Calculated properties

| Formula | Symmetry | Theory | Remark | Result |
|---|---|---|---|---|
| Al2AgCuTe4 | I-4 | HSE06 | - | unit cell volume (Z = 2) 466.2 Å³ |
| Ag44O15 | P2/m | r²SCAN | - | unit cell volume (Z = 1) 896.8 Å³; volume per atom 15.20 Å³ |
| C16H11BrN2O3 | P-1 | r2SCAN+rVV10 | - | unit cell volume (66 atoms) 667.9 Å³ |
| Fe2Ti2O7 | C2/c | r2SCAN+U | - | volume of the conventional unit cell 450.1 Å³; number of formula units Z 4 |
| BiAgI4 | Imma | vdW-DF | - | unit-cell volume (Z = 4) 1053 Å³ |
| PdNiTe | P4/nmm | r2SCAN+rVV10 | - | cell volume 99.84 Å³; number of atoms in the cell 6 |
| ordered Hg0.25Mg0.75Te | Amm2 | LDA | - | cell volume (16 atoms) 532.8 Å³ |
| TiSi5C6 | P3m1 | PET-MAD-S 1.6 (machine-learned potential) | - | volume of the conventional unit cell 129.5 Å³; number of atoms in the cell 12 |
| MgAg2GeS4 | P-42m | AM05 | - | unit cell volume (Z = 1) 178.4 Å³; volume per atom 22.30 Å³ |
| IrYSi | Pnma | r²SCAN | - | volume of the conventional unit cell 214.9 Å³; number of atoms in the cell 12 |
| YFr3F7 | Cm | r²SCAN | - | cell volume V (Z = 2) 525.1 Å³ |
| TiSiC2 | P3m1 | PET-OMat-S (machine-learned potential) | - | cell volume 190.0 Å³; number of atoms in the cell 16 |
| MnV2O4 | Fd-3m | PET-OMat-S (machine-learned potential) | not the ground state | conventional cell volume 656.5 Å³; number of atoms in the cell 56; volume per atom 11.72 Å³ |
| Co2CaBP | I4mm | SevenNet-l3i5 (machine-learned potential) | - | cell volume V (Z = 2) 136.1 Å³ |
| Ga4Se3S | P3m1 | PBE+D3(BJ) | - | unit cell volume 190.3 Å³; number of formula units Z 1 |
| Au2PtK3 | Cmcm | r2SCAN+rVV10 | - | unit cell volume 777.6 Å³; number of formula units Z 4 |